Simulation summary

compound & space group & case & theory & median MFP of heat-carrying phonons [nm] & v$_{median}$ of heat-carrying phonons [km s⁻¹] & τ$_{median}$ of heat-conducting phonons [ps] \\
\hline
α-PbO2-type zinc difluoride & - & absolute temperature 300 K & r2SCAN meta-GGA & 15 & 2.5 & 5.3 \\
In1 Se1 Te1 Y1 & R3m, no. 160 & absolute temperature 300 K & r2SCAN+rVV10 & 13 & 1.5 & 8.7 \\
F8 Mg1 Ni3 & R$\bar{3}$m, no. 166 & absolute temperature 300 K & r2SCAN+U+rVV10 & 22 & 3.1 & 6.7 \\
barium zinc niobate & P$\bar{3}$m1, no. 164 & absolute temperature 300 K & r2SCAN meta-GGA & 12 & 2.7 & 4.6 \\
Al1 In2 S6 Y1 & C2/c, no. 15 & absolute temperature 300 K & r2SCAN+rVV10 & 33 & 2.0 & 15 \\
beryllium sulphate & I$\bar{4}$, no. 82 & absolute temperature 300 K & r2SCAN meta-GGA & 23 & 4.1 & 5.1 \\
Sr2MgSb2 & Cmc21 & at 600 K & r2SCAN+rVV10 & 11 & 1.8 & 5.3 \\
As1 Au1 Se1 & Pca2$_1$, no. 29 & absolute temperature 600 K & r2SCAN+rVV10 & 30 & 1.8 & 16 \\